Calculated properties

When Sc₂NbZn₆ [#191] is calculated with r²SCAN (remark: metallic, and in good metals electrons carry most of the heat), the B/G ratio is 1.47, the longitudinal speed of sound is 5.54 km/s, the speed of sound (transverse waves) is 3.31 km/s, the average sound velocity is 3.66 km/s, the θD is 430 K and the minimum phonon thermal conductivity is 1.1 W/m-K.
When CsPt₂Se₃ [#166] is calculated with r2SCAN+rVV10, the B/G ratio is 2.01, the longitudinal speed of sound is 2.68 km/s, the speed of sound (transverse waves) is 1.47 km/s, the average sound velocity is 1.64 km/s, the θD is 161 K and the minimum phonon thermal conductivity is 0.34 W/m-K.
When MgCr₅S₈ [#119] is calculated with r²SCAN, the B/G ratio is 2.56, the longitudinal speed of sound is 6.15 km/s, the speed of sound (transverse waves) is 3.12 km/s, the average sound velocity is 3.49 km/s, the θD is 394 K and the minimum phonon thermal conductivity is 0.99 W/m-K.
We ran r²SCAN on Ca₃Mg₂Zn₇ [#166] (remark: metallic, and in good metals electrons carry most of the heat) and found that its B/G ratio is 1.60, its longitudinal speed of sound is 4.67 km/s, its speed of sound (transverse waves) is 2.73 km/s, its average sound velocity is 3.03 km/s, its θD is 334 K and its minimum phonon thermal conductivity is 0.77 W/m-K.